Computed values

Pd2AsTe3 (space group P-3m1) was studied in HSE06, where its cell volume V (12 atoms) equals 275.9 Å³.
Within r²SCAN, Zn$_5$Cu$_4$ (space group I4/mmm) is found to have a cell volume V (Z = 2) of 228.4 Å³.
Within rev-vdW-DF2, WSnSe$_4$ (space group P2/m) is found to have a cell volume V of 143.8 Å³, a number of atoms in the cell of 6 and a volume per atom of 23.97 Å³.
PbIn$_2$HgICl$_3$ (space group Cm) was studied in PET-OMat-S+D3(BJ) (machine-learned potential), where its cell volume V (16 atoms) equals 497.1 Å³.
V$_{16}$ON (space group Cmmm) was studied in GAM, where its cell volume V equals 456.1 Å³, its number of formula units Z equals 2 and its volume per atom equals 12.67 Å³.
Within r²SCAN, GaIrLi (space group P6$_3$/mmc) is found to have a cell volume V (Z = 2) of 76.74 Å³.
Within r²SCAN, Zr3Nb2Ge3 (space group P4bm) is found to have a cell volume V of 594.9 Å³, a number of formula units Z of 4 and a volume per atom of 18.59 Å³.
SnPtLaSi (space group Cmcm) was studied in optB88-vdW, where its cell volume V (Z = 4) equals 373.6 Å³.
Within PBE+D3(BJ), gallium(III) nitride (GaN) (space group P6$_3$/mmc) is found to have a cell volume V of 39.48 Å³, a number of atoms in the cell of 4 and a volume per atom of 9.869 Å³.
Hf8Al3Pb (space group P422) was studied in PET-OMat-S (machine-learned potential), where its cell volume V equals 253.4 Å³ and its number of atoms in the cell equals 12.
rock-salt cesium chloride (space group Fm-3m) was studied in WC, where its cell volume V (8 atoms) equals 330.6 Å³ and its volume per atom equals 41.32 Å³.
Within PBEsol, Ga$_3$AlMn$_2$Ti$_2$ (space group I4mm) is found to have a cell volume V of 223.5 Å³ and a number of formula units Z of 2.
Within PBEsol, Ti$_3$SrBa$_2$O$_9$ (space group P-3m1) is found to have a cell volume V (15 atoms) of 187.5 Å³.
rock-salt NaBr (space group Fm-3m) was studied in r2SCAN+rVV10, where its cell volume V (8 atoms) equals 205.0 Å³.
Within PBEsol, Al$_5$MoNbTi (space group P4/mmm) is found to have a cell volume V (8 atoms) of 124.8 Å³ and a volume per atom of 15.60 Å³.
PtSi$_2$O$_6$ (space group P-1) was studied in r2SCAN+rVV10, where its cell volume V (Z = 6) equals 713.3 Å³.
Within r²SCAN, AuY$_3$ (space group Cmcm) is found to have a cell volume V of 462.6 Å³, a number of formula units Z of 4 and a volume per atom of 28.91 Å³.
Within PET-OMat-S (machine-learned potential), FeZr$_3$Hf$_3$Se$_2$ (space group P31m) is found to have a cell volume V (18 atoms) of 345.1 Å³.
Al$_2$V$_5$C$_3$ (space group R-3m) was studied in r²SCAN, where its cell volume V (hexagonal axes, 30 atoms) equals 337.8 Å³.
Within r²SCAN, Zn$_3$Cu$_2$Ca (space group P6/mmm) is found to have a cell volume V of 96.43 Å³ and a number of atoms in the cell of 6.
Al$_6$VHf (space group P4/mmm) was studied in r²SCAN, where its cell volume V equals 125.9 Å³, its number of atoms in the cell equals 8 and its volume per atom equals 15.73 Å³.
delafossite YCuO2 (space group R-3m) was studied in GAM, where its cell volume V (hexagonal axes, Z = 3) equals 192.0 Å³.
Al$_2$PAs (space group P3m1) was studied in PBEsol, where its cell volume V equals 86.60 Å³ and its number of atoms in the cell equals 4.
Na2TeI6 (space group R-3) was studied in HSE06+D3, where its cell volume V (hexagonal axes, 27 atoms) equals 1077 Å³ and its volume per atom equals 39.89 Å³.